Calculated properties

compound & space group & functional & remark & result \\
\hline
NaNpS$_{2}$ & I4$_{1}$/amd & DFT (r2SCAN) & - & site moments (Np) 3.67 μB; site moments (S) -0.04 μB \\
LaNi$_{6}$Si$_{4}$ & P$\bar{6}$m2 & hybrid DFT (HSE06) & - & density of states within about 0.4 eV of the Fermi level 0.427 states/eV per atom \\
RuO$_{2}$(100) (P4$_{2}$/mnm) on AlTaO$_{4}$(010) (Pbcn) & - & r²SCAN+rVV10 & this method failed a lab check: work of separation & work of separation 1.10 J/m² \\
Y$_{3}$CoSn$_{3}$ & C2/m & DFT (r2SCAN) & - & mean Bader basin volume (Y) 17.6 Å³; mean Bader basin volume (Co) 19.9 Å³; mean Bader basin volume (Sn) 33.5 Å³ \\